Within r²SCAN + spin-orbit coupling, HgCdTe2 [R3m] (remark: The undoped crystal's own electrons and holes change the coefficient by 10 μV/K or more up to 10¹⁹ per cm³ at 300 K, up to 10¹⁹ at 600 K and up to 10²⁰ at 900 K, and the second set's often at heavier doping and lower temperature too. Those values, of which some even have their sign reversed, hang on the gap, and on giving electrons and holes the same relaxation time. r2SCAN can close a real gap. HSE06 gives these bands a gap of 0.32 eV) is found to have an intrinsic electrical conductivity in the a direction divided by the relaxation time at room temperature of 0.41 ×10¹⁸ per Ω m s, an intrinsic electrical conductivity in the a direction divided by the relaxation time at 600 K of 1.1 ×10¹⁸ per Ω m s, an intrinsic electrical conductivity in the a direction divided by the relaxation time at 900 K of 2.1 ×10¹⁸ per Ω m s, an undoped conductivity σ along lattice vector c divided by scattering time τ at room temperature of 0.33 ×10¹⁸ per Ω m s, an undoped conductivity σ along lattice vector c divided by scattering time τ at 600 K of 0.86 ×10¹⁸ per Ω m s and an undoped conductivity σ along lattice vector c divided by scattering time τ at 900 K of 1.6 ×10¹⁸ per Ω m s. Within r²SCAN, Y2CoSiI2 [R3m] is found to have a theoretical density of 5.15 g/cm3, an energy relative to competing phases of -6 meV atom⁻¹, a cohesion energy of 4.50 eV per atom and a D(EF) of 0.36 per eV per atom. the C7H6NNaO3S2(0 1 1) surface [P2_12_12_1] (H termination above O (out of NaCHO2N), CH, O, S (out of CS), a half layer of C2H4, C (out of CS), C2HO, NaCHON (out of NaCHO2N), C and C2H2S, from the bulk band edges) was studied in r²SCAN+rVV10, where its surface ionization potential (IP) equals 6.3 eV. Li4CoCr3O8 [P2/m] was studied in r²SCAN+U, where its electric field gradient Vzz at Co equals -0.28 ×10²¹ V/m², its Co-site field-gradient asymmetry parameter equals 0.13, its magnitude of CQ(Co) equals 2.89 MHz and its highest NQR transition frequency for Co equals 0.618 MHz. Within r²SCAN, La3SnO3 [C2/m] is found to have a stiffness coefficient c46 of 1.1 GPa. Within LDA, TaCo2B2 [I4/mmm] (-0.75% biaxial strain in the (110) plane) is found to have an electronic DOS in a window of about ±0.2 eV centered on the Fermi energy of 0.576 states/eV per atom. Within r²SCAN, K2EuNb6Cl18 [R-3] is found to have a volume per atom of 24 Å3/atom. The (1-10) surface of C12H24Br2FeN24O6 [P-1] (ending in H (out of 3 H) over BrO, 2 H (out of 3 H) and H) was studied in r²SCAN+rVV10, where its directionally averaged tensile surface stress equals 0.0 N/m. Nb2OsB2 [P4/mnc] was studied in r²SCAN (remark: metallic, and in good metals electrons carry most of the heat), where its bulk modulus divided by modulus of rigidity equals 1.79, its longitudinal speed of sound equals 6.89 km s⁻¹, its vt equals 3.90 km s⁻¹, its average elastic wave velocity vm equals 4.34 km s⁻¹, its T_Debye equals 565 K and its κph,min equals 1.6 W/(m·K). LiLa4AlO8 [Cmmm] was studied in r²SCAN + spin-orbit coupling, where its valence-band spin splitting Δv equals 0.00 meV, its linear-in-k valence-band spin-splitting parameter equals 0.00 eV Å, its CB spin splitting equals 0.00 meV and its spin-splitting coefficient α for conduction electrons equals 0.00 eV Å. InGaO2 [R-3m] was studied in r²SCAN, where its indium 5s density of states at the Fermi energy per eV per indium atom equals 0.018, its indium 5p density of states at the Fermi energy per eV per indium atom equals 0.035, its gallium 4s density of states at the Fermi energy per eV per gallium atom equals 0.00, its gallium 4p density of states at the Fermi energy per eV per gallium atom equals 0.002 and its oxygen 2p density of states at the Fermi energy per eV per oxygen atom equals 0.003. LaGaN [R-3m] was studied in HSE06, where its calculated E_gap equals 0.0 eV.